Computed values

LaBi3 (space group Cmcm) was studied in r²SCAN+rVV10, where its bare plasma frequency ω_pl equals 5.53 eV, its root-mean-square Fermi velocity equals 8.15 ×10⁵ m/s, its resistivity–mean free path product (ρλ) equals 14.6 ×10⁻¹⁶ Ω m², its minimum plasma frequency equals 4.17 eV, its maximum plasma energy ħω_p equals 6.41 eV and its ρλ product along the best axis equals 11.7 ×10⁻¹⁶ Ω m².
Within r²SCAN, Sc8Hf (space group I4/mmm) is found to have a bare plasma frequency ω_pl of 1.87 eV, a root-mean-square Fermi velocity of 1.63 ×10⁵ m/s, a resistivity–mean free path product (ρλ) of 26.1 ×10⁻¹⁶ Ω m², a minimum plasma frequency of 1.54 eV, a maximum plasma energy ħω_p of 2.39 eV and a ρλ product along the best axis of 16.2 ×10⁻¹⁶ Ω m².
Ga4 Ni5 Sr2 (space group No. 69) was studied in r²SCAN, where its bare plasma frequency ω_pl equals 3.05 eV, its root-mean-square Fermi velocity equals 3.31 ×10⁵ m/s, its resistivity–mean free path product (ρλ) equals 19.6 ×10⁻¹⁶ Ω m², its minimum plasma frequency equals 2.11 eV, its maximum plasma energy ħω_p equals 4.07 eV and its ρλ product along the best axis equals 11.9 ×10⁻¹⁶ Ω m².
V2Pd8In (space group C2/m) was studied in r²SCAN, where its bare plasma frequency ω_pl equals 2.20 eV, its root-mean-square Fermi velocity equals 1.95 ×10⁵ m/s, its resistivity–mean free path product (ρλ) equals 22.0 ×10⁻¹⁶ Ω m², its minimum plasma frequency equals 2.05 eV, its maximum plasma energy ħω_p equals 2.33 eV and its ρλ product along the best axis equals 19.1 ×10⁻¹⁶ Ω m².
Within r²SCAN, Ba3 Ga3 Zn8 (space group No. 12) is found to have a bare plasma frequency ω_pl of 3.26 eV, a root-mean-square Fermi velocity of 4.81 ×10⁵ m/s, a resistivity–mean free path product (ρλ) of 24.6 ×10⁻¹⁶ Ω m², a minimum plasma frequency of 2.38 eV, a maximum plasma energy ħω_p of 4.06 eV and a ρλ product along the best axis of 15.9 ×10⁻¹⁶ Ω m².
Within r²SCAN, ScBC (space group P63/mmc) is found to have a bare plasma frequency ω_pl of 4.60 eV, a root-mean-square Fermi velocity of 7.83 ×10⁵ m/s, a resistivity–mean free path product (ρλ) of 18.6 ×10⁻¹⁶ Ω m², a minimum plasma frequency of 4.58 eV, a maximum plasma energy ħω_p of 4.64 eV and a ρλ product along the best axis of 17.0 ×10⁻¹⁶ Ω m².
Ag1 Co3 La6 (space group No. 11) was studied in r²SCAN, where its bare plasma frequency ω_pl equals 1.64 eV, its root-mean-square Fermi velocity equals 2.07 ×10⁵ m/s, its resistivity–mean free path product (ρλ) equals 41.7 ×10⁻¹⁶ Ω m², its minimum plasma frequency equals 1.27 eV, its maximum plasma energy ħω_p equals 2.00 eV and its ρλ product along the best axis equals 30.3 ×10⁻¹⁶ Ω m².
Cr1 Fe11 La1 (space group No. 44) was studied in r²SCAN, where its bare plasma frequency ω_pl equals 2.75 eV, its root-mean-square Fermi velocity equals 2.53 ×10⁵ m/s, its resistivity–mean free path product (ρλ) equals 22.2 ×10⁻¹⁶ Ω m², its minimum plasma frequency equals 2.60 eV, its maximum plasma energy ħω_p equals 2.99 eV and its ρλ product along the best axis equals 20.2 ×10⁻¹⁶ Ω m².
Within r²SCAN, Sc6InGa2 (space group Immm) is found to have a bare plasma frequency ω_pl of 1.21 eV, a root-mean-square Fermi velocity of 1.40 ×10⁵ m/s, a resistivity–mean free path product (ρλ) of 51.6 ×10⁻¹⁶ Ω m², a minimum plasma frequency of 1.10 eV, a maximum plasma energy ħω_p of 1.28 eV and a ρλ product along the best axis of 44.3 ×10⁻¹⁶ Ω m².
Within r²SCAN, Au4 Ca1 Ga3 Sr2 (space group No. 115) is found to have a bare plasma frequency ω_pl of 4.24 eV, a root-mean-square Fermi velocity of 5.87 ×10⁵ m/s, a resistivity–mean free path product (ρλ) of 16.9 ×10⁻¹⁶ Ω m², a minimum plasma frequency of 3.46 eV, a maximum plasma energy ħω_p of 4.58 eV and a ρλ product along the best axis of 13.9 ×10⁻¹⁶ Ω m².
Within r²SCAN, Cu6 Ge1 Zn8 (space group No. 148) is found to have a bare plasma frequency ω_pl of 5.88 eV, a root-mean-square Fermi velocity of 8.66 ×10⁵ m/s, a resistivity–mean free path product (ρλ) of 13.2 ×10⁻¹⁶ Ω m², a minimum plasma frequency of 5.16 eV, a maximum plasma energy ħω_p of 6.22 eV and a ρλ product along the best axis of 12.3 ×10⁻¹⁶ Ω m².
Ba1 H9 Os1 (space group No. 194) was studied in r²SCAN, where its bare plasma frequency ω_pl equals 2.34 eV, its root-mean-square Fermi velocity equals 4.43 ×10⁵ m/s, its resistivity–mean free path product (ρλ) equals 41.5 ×10⁻¹⁶ Ω m², its minimum plasma frequency equals 0.98 eV, its maximum plasma energy ħω_p equals 3.81 eV and its ρλ product along the best axis equals 16.1 ×10⁻¹⁶ Ω m².
Within r²SCAN, Ag3Zn2Al (space group Cmmm) is found to have a bare plasma frequency ω_pl of 7.58 eV, a root-mean-square Fermi velocity of 13.3 ×10⁵ m/s, a resistivity–mean free path product (ρλ) of 11.8 ×10⁻¹⁶ Ω m², a minimum plasma frequency of 7.15 eV, a maximum plasma energy ħω_p of 8.27 eV and a ρλ product along the best axis of 9.97 ×10⁻¹⁶ Ω m².
Within r²SCAN, NiPt3Zn2 (space group P4/mmm) is found to have a bare plasma frequency ω_pl of 4.02 eV, a root-mean-square Fermi velocity of 4.55 ×10⁵ m/s, a resistivity–mean free path product (ρλ) of 15.7 ×10⁻¹⁶ Ω m², a minimum plasma frequency of 2.73 eV, a maximum plasma energy ħω_p of 4.52 eV and a ρλ product along the best axis of 12.0 ×10⁻¹⁶ Ω m².
Mg3RuAg2In3 (space group P-62m) was studied in r²SCAN, where its bare plasma frequency ω_pl equals 4.40 eV, its root-mean-square Fermi velocity equals 5.70 ×10⁵ m/s, its resistivity–mean free path product (ρλ) equals 16.0 ×10⁻¹⁶ Ω m², its minimum plasma frequency equals 3.65 eV, its maximum plasma energy ħω_p equals 4.73 eV and its ρλ product along the best axis equals 14.0 ×10⁻¹⁶ Ω m².
HoPdSn (space group P-62m) was studied in r²SCAN, where its bare plasma frequency ω_pl equals 3.12 eV, its root-mean-square Fermi velocity equals 4.93 ×10⁵ m/s, its resistivity–mean free path product (ρλ) equals 25.4 ×10⁻¹⁶ Ω m², its minimum plasma frequency equals 2.64 eV, its maximum plasma energy ħω_p equals 3.91 eV and its ρλ product along the best axis equals 15.9 ×10⁻¹⁶ Ω m².
Al1 Mg2 (space group No. 63) was studied in r²SCAN, where its bare plasma frequency ω_pl equals 7.71 eV, its root-mean-square Fermi velocity equals 10.4 ×10⁵ m/s, its resistivity–mean free path product (ρλ) equals 9.14 ×10⁻¹⁶ Ω m², its minimum plasma frequency equals 7.33 eV, its maximum plasma energy ħω_p equals 8.05 eV and its ρλ product along the best axis equals 8.42 ×10⁻¹⁶ Ω m².
Within r²SCAN, Ni6 Sn1 Ta1 (space group No. 123) is found to have a bare plasma frequency ω_pl of 2.49 eV, a root-mean-square Fermi velocity of 2.39 ×10⁵ m/s, a resistivity–mean free path product (ρλ) of 21.2 ×10⁻¹⁶ Ω m², a minimum plasma frequency of 2.26 eV, a maximum plasma energy ħω_p of 2.60 eV and a ρλ product along the best axis of 19.7 ×10⁻¹⁶ Ω m².
Within r²SCAN, Au12 In1 Zn6 (space group No. 148) is found to have a bare plasma frequency ω_pl of 6.66 eV, a root-mean-square Fermi velocity of 10.6 ×10⁵ m/s, a resistivity–mean free path product (ρλ) of 12.4 ×10⁻¹⁶ Ω m², a minimum plasma frequency of 6.39 eV, a maximum plasma energy ħω_p of 7.18 eV and a ρλ product along the best axis of 10.5 ×10⁻¹⁶ Ω m².
Au1 Pt12 Sb3 (space group No. 123) was studied in r²SCAN, where its bare plasma frequency ω_pl equals 2.14 eV, its root-mean-square Fermi velocity equals 2.67 ×10⁵ m/s, its resistivity–mean free path product (ρλ) equals 30.7 ×10⁻¹⁶ Ω m², its minimum plasma frequency equals 1.96 eV, its maximum plasma energy ħω_p equals 2.23 eV and its ρλ product along the best axis equals 29.2 ×10⁻¹⁶ Ω m².
Ag5 Cu3 (space group No. 99) was studied in r²SCAN, where its bare plasma frequency ω_pl equals 8.25 eV, its root-mean-square Fermi velocity equals 12.2 ×10⁵ m/s, its resistivity–mean free path product (ρλ) equals 9.12 ×10⁻¹⁶ Ω m², its minimum plasma frequency equals 8.15 eV, its maximum plasma energy ħω_p equals 8.30 eV and its ρλ product along the best axis equals 8.71 ×10⁻¹⁶ Ω m².
Within r²SCAN, Nb1 Ni3 Zn2 (space group No. 123) is found to have a bare plasma frequency ω_pl of 5.01 eV, a root-mean-square Fermi velocity of 5.15 ×10⁵ m/s, a resistivity–mean free path product (ρλ) of 10.8 ×10⁻¹⁶ Ω m², a minimum plasma frequency of 4.70 eV, a maximum plasma energy ħω_p of 5.15 eV and a ρλ product along the best axis of 10.1 ×10⁻¹⁶ Ω m².
Sc1 Y2 Zr1 (space group No. 99) was studied in r²SCAN, where its bare plasma frequency ω_pl equals 2.03 eV, its root-mean-square Fermi velocity equals 1.85 ×10⁵ m/s, its resistivity–mean free path product (ρλ) equals 23.8 ×10⁻¹⁶ Ω m², its minimum plasma frequency equals 1.92 eV, its maximum plasma energy ħω_p equals 2.08 eV and its ρλ product along the best axis equals 22.3 ×10⁻¹⁶ Ω m².
LuPdGa2 (space group Cmcm) was studied in r²SCAN, where its bare plasma frequency ω_pl equals 4.73 eV, its root-mean-square Fermi velocity equals 6.69 ×10⁵ m/s, its resistivity–mean free path product (ρλ) equals 15.4 ×10⁻¹⁶ Ω m², its minimum plasma frequency equals 4.54 eV, its maximum plasma energy ħω_p equals 4.98 eV and its ρλ product along the best axis equals 13.2 ×10⁻¹⁶ Ω m².
B6 Fe3 Tb4 (space group No. 12) was studied in r²SCAN, where its bare plasma frequency ω_pl equals 1.41 eV, its root-mean-square Fermi velocity equals 1.94 ×10⁵ m/s, its resistivity–mean free path product (ρλ) equals 50.7 ×10⁻¹⁶ Ω m², its minimum plasma frequency equals 1.20 eV, its maximum plasma energy ħω_p equals 1.70 eV and its ρλ product along the best axis equals 35.4 ×10⁻¹⁶ Ω m².
Mo1 Ru2 V3 (space group No. 123) was studied in r²SCAN, where its bare plasma frequency ω_pl equals 4.16 eV, its root-mean-square Fermi velocity equals 3.54 ×10⁵ m/s, its resistivity–mean free path product (ρλ) equals 11.5 ×10⁻¹⁶ Ω m², its minimum plasma frequency equals 3.58 eV, its maximum plasma energy ħω_p equals 4.42 eV and its ρλ product along the best axis equals 10.1 ×10⁻¹⁶ Ω m².
Within r²SCAN, Zr2Zn3Al3 (space group Pmmm) is found to have a bare plasma frequency ω_pl of 5.04 eV, a root-mean-square Fermi velocity of 7.66 ×10⁵ m/s, a resistivity–mean free path product (ρλ) of 15.9 ×10⁻¹⁶ Ω m², a minimum plasma frequency of 4.74 eV, a maximum plasma energy ħω_p of 5.18 eV and a ρλ product along the best axis of 14.8 ×10⁻¹⁶ Ω m².
Within r²SCAN, Y2AgZn5 (space group Cmcm) is found to have a bare plasma frequency ω_pl of 3.76 eV, a root-mean-square Fermi velocity of 4.55 ×10⁵ m/s, a resistivity–mean free path product (ρλ) of 17.0 ×10⁻¹⁶ Ω m², a minimum plasma frequency of 2.54 eV, a maximum plasma energy ħω_p of 4.75 eV and a ρλ product along the best axis of 11.0 ×10⁻¹⁶ Ω m².
Bi1 Pd3 Te1 (space group No. 10) was studied in r²SCAN, where its bare plasma frequency ω_pl equals 3.96 eV, its root-mean-square Fermi velocity equals 4.76 ×10⁵ m/s, its resistivity–mean free path product (ρλ) equals 16.1 ×10⁻¹⁶ Ω m², its minimum plasma frequency equals 3.49 eV, its maximum plasma energy ħω_p equals 4.48 eV and its ρλ product along the best axis equals 12.6 ×10⁻¹⁶ Ω m².
Zn3Ga3Sn (space group P63/mmc) was studied in r²SCAN, where its bare plasma frequency ω_pl equals 6.89 eV, its root-mean-square Fermi velocity equals 9.95 ×10⁵ m/s, its resistivity–mean free path product (ρλ) equals 11.1 ×10⁻¹⁶ Ω m², its minimum plasma frequency equals 6.35 eV, its maximum plasma energy ħω_p equals 7.86 eV and its ρλ product along the best axis equals 8.89 ×10⁻¹⁶ Ω m².
Within r²SCAN, Mn1 N1 Zr3 (space group No. 63) is found to have a bare plasma frequency ω_pl of 2.55 eV, a root-mean-square Fermi velocity of 2.48 ×10⁵ m/s, a resistivity–mean free path product (ρλ) of 20.4 ×10⁻¹⁶ Ω m², a minimum plasma frequency of 1.73 eV, a maximum plasma energy ħω_p of 3.66 eV and a ρλ product along the best axis of 11.2 ×10⁻¹⁶ Ω m².
In6 Mg1 Pd2 (space group No. 12) was studied in r²SCAN, where its bare plasma frequency ω_pl equals 5.72 eV, its root-mean-square Fermi velocity equals 8.62 ×10⁵ m/s, its resistivity–mean free path product (ρλ) equals 13.9 ×10⁻¹⁶ Ω m², its minimum plasma frequency equals 4.96 eV, its maximum plasma energy ħω_p equals 6.88 eV and its ρλ product along the best axis equals 10.2 ×10⁻¹⁶ Ω m².